| compound | space group | case | observed | theory | remark | result |
|---|---|---|---|---|---|---|
| Ag$_{3}$CoC$_{6}$N$_{6}$ | P$\bar{3}$1m, no. 162 | - | - | r2SCAN | - | hole effective mass in the ab plane 1.9 m0; hole effective mass along c 4.1 m0 |
| SnAl$_{2}$O$_{5}$ | Cmcm, no. 63 | iron on the aluminum site (FeAl) | - | r2SCAN, against HSE06's band edges | - | E$_{C}$ − E$_{D}$ 3.22 eV; acceptor level above the VBM 4.33 eV; depth of the deepest CTL from the closest band edge 1.88 eV |
| Nb6Ni16Si7 | Fm-3m | (100) surface, ending in 4 Ni over 4 Ni and Nb and, on the other side, ending in Nb4Si3 over 4 Ni | - | r2SCAN | - | averaged surface energy E$_{surf}$ 2.81 J/m²; average tensile surface stress (τ$_{11}$ + τ$_{22}$)/2 3.2 N/m |
| rhombohedral CsGeCl$_{3}$ | - | - | - | r2SCAN | signs depend on the cell's orientation | second-order non-linear optical coefficient d33 12.6 pm/V; second-order non-linear optical coefficient d31 3.98 pm/V; second-order non-linear optical coefficient d22 1.16 pm/V |
| Pb$_{2}$Ba$_{2}$P$_{2}$O | I4/mmm, no. 139 | - | - | SCAN | - | density of states N(E) averaged over approximately E$_{F}$ ± 0.2 eV 0.129 states/eV per atom |
| Cu$_{3}$Si | I4/mmm, no. 139 | - | - | r2SCAN | - | mean atoms-in-molecules (AIM) basin volume for Cu 11.0 Å³; mean atoms-in-molecules (AIM) basin volume for Si 13.3 Å³ |
| H4SnNCl3 | R3 | - | - | PBEsol | - | lowest zone-center optical phonon frequency (negative if imaginary) 58.32 cm⁻¹ |
| InNi$_{2}$Ti$_{2}$ | P4$_{2}$/mnm, no. 136 | - | - | r2SCAN | - | ε$_{2}$^inter(3 eV) 15; ε$_{2}$^inter(5 eV) 8.7 |
| non-crystalline iron-zirconium-cobalt (67 at.% Fe, 20 at.% Zr and 13 at.% Co) | - | - | - | r2SCAN | a learned potential made the glass | material density 7.551 g/cm^3; mean coordination 12.505; average nearest-neighbor bond length 2.709 Å; E$_{form}$ 0.035 eV per atom |
| Li$_{2}$Sn(OH)$_{6}$·2H$_{2}$O | P2$_{1}$/c, no. 14 | - | - | r2SCAN+rVV10 | - | rms vibrational amplitude of O in the a direction at 298 K 0.108 Å; root-mean-square displacement of oxygen atoms along b at 298 K 0.113 Å; rms displacement of O along c at 298 K 0.112 Å; rms vibrational amplitude of H in the a direction at 298 K 0.158 Å; root-mean-square displacement of hydrogen atoms along b at 298 K 0.151 Å; rms displacement of H along c at 298 K 0.160 Å |
| CsNaU2O7 | P4/mmm | - | - | r2SCAN | - | density of states effective mass for electrons 12 m0; 300 K effective density of conduction-band states N$_{C}$ 1.1e+21 cm^-3; splitting between the lowest and second-lowest conduction bands 0.03 eV; hole effective mass m$_{p}$* 1.2 m0; m*$_{DOS}$,h 1.3 m0; hole effective density of states (Nv) at room temperature 3.5e+19 cm^-3 |
| NbMgLaCaO$_{6}$ | Cm, no. 8 | - | - | HSE06 | - | calculated energy gap 5.17 eV |
| ThLi$_{2}$Br$_{6}$ | P$\bar{3}$1m, no. 162 | - | - | r2SCAN+rVV10 shifted to the HSE06 gap | - | long-wavelength index of refraction 1.86; electronic part of the relative permittivity (ε$_{el}$) 3.47; index of refraction n for 589 nm light 1.90; birefringence Δn at long wavelengths 0.038; optical birefringence at 589 nm 0.042; Abbe no. 31 |
| GeAs | C2/c, no. 15 | - | GeAs (tetragonal high-pressure phase (distorted NaCl), quenched, I4mm): density 6.1 g/cm³ (X-ray density) | r2SCAN | - | D$_{calc}$ 4.56 g/cm^3 |
| Fe$_{2}$LaSr$_{3}$O$_{8}$ | Amm2, no. 38 | - | - | r2SCAN+U | - | lanthanum electric field gradient (V$_{zz}$) -14.0 ×10²¹ V/m²; η of the EFG at La 0.07; La NQCC (absolute value) 70.0 MHz; highest NQR transition frequency for La 15.0 MHz |
| MoRhGaO$_{6}$ | P4$_{2}$nm, no. 102 | - | - | r2SCAN | - | bulk modulus 229 GPa |
| AgTeS$_{2}$ | Pmn2$_{1}$, no. 31 | - | - | r2SCAN+rVV10 | - | single-crystal elastic constant C44 26.9 GPa; single-crystal elastic constant C55 14.7 GPa; single-crystal elastic constant C66 5.0 GPa |
| IrMoV$_{14}$ | P4/mmm, no. 123 | - | - | r2SCAN | - | per-atom electron population of the occupied V(3d) states 4.0; mean energy of the filled vanadium 3d states measured from the Fermi level -1.40 eV; per-atom electron population of the occupied Mo(4d) states 5.5; mean energy of the filled molybdenum 4d states measured from the Fermi level -2.27 eV; per-atom electron population of the occupied Ir(5d) states 7.8; mean energy of the filled iridium 5d states measured from the Fermi level -3.92 eV |
| Al$_{5}$RhFe$_{4}$ | Pmmm, no. 47 | - | - | r2SCAN | - | per-atom electron population of the occupied Fe(3d) states 6.9; mean energy of the filled iron 3d states measured from the Fermi level -2.45 eV; per-atom electron population of the occupied Rh(4d) states 8.5; mean energy of the filled rhodium 4d states measured from the Fermi level -3.24 eV; per-atom electron population of the occupied Al(3p) states 2.3; mean energy of the filled aluminum 3p states measured from the Fermi level -4.25 eV |
| BiLa$_{3}$O$_{7}$ | Cmcm, no. 63 | - | - | HSE06 | - | calculated smallest direct gap 2.99 eV |
| stannite CdAg$_{2}$GeSe$_{4}$ | - | - | - | r2SCAN | doubtful: the gap is so narrow that the bands may be inverted | hole effective mass (harmonic mean over directions) 0.140 m0 |
| Pb2Sn2MgTe5 | R3m | - | - | PET-OMat-S (machine-learned potential) | - | E$_{f}$ -0.44 eV per atom |
| Eu$_{2}$(C$_{4}$O$_{4}$)$_{2}$(C$_{2}$O$_{4}$)·4H$_{2}$O | P2$_{1}$/c, no. 14 | - | - | HSE06 | - | calculated energy gap 1.57 eV |
| BaSrMgAs2 | Cmc21 | - | - | HSE06 + SOC | - | intrinsic electrical conductivity divided by the relaxation time at 900 K 0.00069 ×10¹⁸ per Ω m s |
| UCs$_{2}$Br$_{4}$F$_{2}$ | C2/m, no. 12 | - | - | r2SCAN+U | - | E$_{f}$ -2.50 eV per atom |
| Sn$_{3}$In$_{2}$Mg$_{4}$ | P$\bar{1}$, no. 2 | - | - | r2SCAN | - | bulk modulus 48 GPa |
| C$_{7}$H$_{6}$N$_{2}$S$_{8}$ | C2, no. 5 | - | - | SevenNet-l3i5 (machine-learned potential) | doubtful: it includes the strain energy of another functional's geometry | E$_{f}$ 0.14 eV per atom |
| TiW(100) [Fd$\bar{3}$m] [bcc (100)]/LaSF(001) [P4/nmm] | - | - | - | r2SCAN+rVV10 | - | shortest nearest-neighbor distance across the interface 2.39 Å; interfacial dipole energy -0.57 eV |
| Cs2Co3(N3)8 | P21/c | - | - | r2SCAN | - | energy separation to the next valence band of the same spin 0.03 eV |
| Pd$_{4}$Ni$_{2}$P$_{3}$ | Amm2, no. 38 | - | - | r2SCAN | - | plasma frequency 3.88 eV; square root of the mean-square Fermi velocity 3.74 ×10⁵ m/s; ρ$_{0}$ × λ 13.9 ×10⁻¹⁶ Ω m²; minimum plasma energy ħω_p 3.62 eV; largest principal plasma frequency 4.16 eV; ρλ product along the best axis 13.3 ×10⁻¹⁶ Ω m² |
| OsNaKCl$_{6}$ | P312, no. 149 | - | - | r2SCAN+rVV10 shifted to the HSE06 gap | - | n$_{⊥c}$ (λ = 589 nm) 1.97; refractive index at 589 nm for light polarized along c 1.88 |
| WAl4 | Cm | - | - | vdW-DF2 | - | mean atomic volume 16.9 Å3/atom |